Task: estimate the r2SCAN result for tetragonal Ga2Ti3W [No. 123].
Answer: total spin magnetic moment with spin-orbit coupling 0.63 μB per formula unit

Q: What does r2SCAN give for monoclinic AgLa3Sn [No. 12]?
A: The total spin magnetic moment with spin-orbit coupling is 0.72 μB per formula unit.

Task: estimate the r2SCAN result for Sc6Pt2S [P21/c].
Answer: total spin magnetic moment with spin-orbit coupling 0.63 μB per formula unit

Q: What does r2SCAN+rVV10 give for Pa2Se4Cl [Ima2]?
A: The total spin magnetic moment with spin-orbit coupling is 0.86 μB per formula unit.